Computed values

r²SCAN+rVV10 with HSE06 band edges gives a gallium-on-copper antisite in Ga3Cu3Te4Se2 [C2] (site 4c at 0.04 0 0.29) (remark: further charges may be stable) a (2+/0) defect level above the top of the valence band of 0.72 eV and a (2+/0) defect level below the bottom of the conduction band of 0.59 eV.

DFT-HSE06 predicts that Ti2N2O [C2/m] (on the lattice of Hf2N2O) has a calculated minimum direct band gap of 2.691 eV.